Computed values

Formula & Symmetry & Theory & Result \\
\hline
YRu3Si2 & P6/mmm & r²SCAN & interband ε2 (0.5 eV) 59; interband ε2 (0.75 eV) 47; interband ε2 (1 eV) 43; interband ε2 (1.25 eV) 28; interband ε2 (1.5 eV) 18; interband ε2 (2 eV) 9.4 \\
Hf3Rh2Cu & P4/mmm & r²SCAN & interband ε2 (0.5 eV) 102; interband ε2 (0.75 eV) 50; interband ε2 (1 eV) 35; interband ε2 (1.25 eV) 31; interband ε2 (1.5 eV) 22; interband ε2 (2 eV) 11 \\
HfAu4Ga & Cmmm & r²SCAN & interband ε2 (0.5 eV) 26; interband ε2 (0.75 eV) 28; interband ε2 (1 eV) 28; interband ε2 (1.25 eV) 32; interband ε2 (1.5 eV) 26; interband ε2 (2 eV) 20 \\
BaGaSbF & P4/nmm & r2SCAN+rVV10 & interband ε2 (0.5 eV) 0.38; interband ε2 (0.75 eV) 0.23; interband ε2 (1 eV) 0.16; interband ε2 (1.25 eV) 0.22; interband ε2 (1.5 eV) 1.9; interband ε2 (2 eV) 10 \\
La4IrPtSe2 & P2/m & r2SCAN+rVV10 & interband ε2 (3 eV) 9.8; interband ε2 (5 eV) 8.4 \\
MgNiSb & Pnma & r²SCAN & interband ε2 (0.5 eV) 25; interband ε2 (0.75 eV) 24; interband ε2 (1 eV) 14; interband ε2 (1.25 eV) 13; interband ε2 (1.5 eV) 11; interband ε2 (2 eV) 10 \\
Ca3MgRh8 & R3m & r²SCAN & interband ε2 (0.5 eV) 69; interband ε2 (0.75 eV) 51; interband ε2 (1 eV) 55; interband ε2 (1.25 eV) 63; interband ε2 (1.5 eV) 44; interband ε2 (2 eV) 17 \\
Ca2ScPd4Ga3 & P-4m2 & r²SCAN & interband ε2 (3 eV) 7.2; interband ε2 (5 eV) 6.0 \\
Mo3S3Br & R-3 & r²SCAN & interband ε2 (3 eV) 14; interband ε2 (5 eV) 8.5 \\
BaMg3Ga2 & Immm & r²SCAN & interband ε2 (3 eV) 15; interband ε2 (5 eV) 2.8 \\
LaRuGe & I4/mmm & r²SCAN & interband ε2 (3 eV) 11; interband ε2 (5 eV) 8.5 \\
GdAg2Si2 & I4/mmm & r²SCAN & interband ε2 (3 eV) 13; interband ε2 (5 eV) 9.4 \\
PdAu2Zn4 & Cmmm & r²SCAN & interband ε2 (0.5 eV) 102; interband ε2 (0.75 eV) 62; interband ε2 (1 eV) 37; interband ε2 (1.25 eV) 22; interband ε2 (1.5 eV) 13; interband ε2 (2 eV) 8.0 \\
Mg8Ir2Zn & C2/m & r²SCAN & interband ε2 (0.5 eV) 68; interband ε2 (0.75 eV) 57; interband ε2 (1 eV) 39; interband ε2 (1.25 eV) 34; interband ε2 (1.5 eV) 29; interband ε2 (2 eV) 24 \\
HfRhPd2 & P4/mmm & r²SCAN & interband ε2 (3 eV) 31; interband ε2 (5 eV) 9.5 \\
YNi2Al3 & P6/mmm & r²SCAN & interband ε2 (0.5 eV) 76; interband ε2 (0.75 eV) 24; interband ε2 (1 eV) 13; interband ε2 (1.25 eV) 11; interband ε2 (1.5 eV) 12; interband ε2 (2 eV) 14 \\